DFT results

formula, symmetry, theory, remark, result
C2Hf4N, C2/m, r2SCAN, -, C11 370 GPa; C12 113 GPa; C13 127 GPa; C22 435 GPa; C23 88.9 GPa; C33 393 GPa
AgMnS4Zn2, I-42m, r2SCAN, -, C11 78.4 GPa; C12 65.5 GPa; C13 61.8 GPa; C33 96.5 GPa; C44 27.7 GPa; C66 28.3 GPa
TiV2W5, I4/mmm, r2SCAN, -, C11 377 GPa; C12 203 GPa; C13 195 GPa; C33 381 GPa; C44 57.2 GPa; C66 55.6 GPa
Ca4Co2NiC5, C2/m, r2SCAN, -, C44 36.9 GPa; C55 76.9 GPa; C66 19.1 GPa; C15 -20.6 GPa; C25 7.5 GPa; C35 -22.0 GPa
InLaMgSe3, Cmcm, r²SCAN+rVV10, elastically unstable, C11 66.7 GPa; C12 20.3 GPa; C13 18.3 GPa; C22 26.9 GPa; C23 13.8 GPa; C33 66.0 GPa
AsCuMg, Pnma, r2SCAN, -, C44 36.9 GPa; C55 44.8 GPa; C66 23.8 GPa
Sc2MnGa5, I4/mmm, r2SCAN, -, C11 163 GPa; C12 39.8 GPa; C13 49.5 GPa; C33 173 GPa; C44 63.2 GPa; C66 61.2 GPa
Mg3Y3Zn8, Immm, r2SCAN, -, C11 139 GPa; C12 63.9 GPa; C13 20.4 GPa; C22 75.1 GPa; C23 56.4 GPa; C33 129 GPa
Ca3Co2O7, Cmc2_1, r²SCAN+U, -, C44 72.0 GPa; C55 76.1 GPa; C66 89.0 GPa
rubidium germanium bromide (RbGeBr3), Pna2_1, r²SCAN+rVV10, -, C11 19.1 GPa; C12 12.9 GPa; C13 6.2 GPa; C22 18.3 GPa; C23 8.5 GPa; C33 30.6 GPa
AlGa2InO6, C2/c, r2SCAN, -, C46 17.8 GPa
BCo4Nd, P6/mmm, r2SCAN, -, C11 243 GPa; C12 115 GPa; C13 101 GPa; C33 291 GPa; C44 71.9 GPa
BiS3Sb, Pnma, r²SCAN+rVV10, -, C11 45.3 GPa; C12 25.5 GPa; C13 23.8 GPa; C22 88.0 GPa; C23 19.3 GPa; C33 29.7 GPa
HfRh2Si, Cmcm, r2SCAN, -, C11 245 GPa; C12 211 GPa; C13 198 GPa; C22 294 GPa; C23 106 GPa; C33 399 GPa
Ca2Mn2Si4O11(OH)4·2H2O, C2, r²SCAN+U and HSE06, -, C44 41.0 GPa; C55 55.5 GPa; C66 39.7 GPa; C15 -24.4 GPa; C25 -10.7 GPa; C35 -14.2 GPa
BiSn2, Fmmm, r²SCAN+rVV10, elastically unstable, C11 128 GPa; C12 10.6 GPa; C13 9.6 GPa; C22 101 GPa; C23 50.5 GPa; C33 103 GPa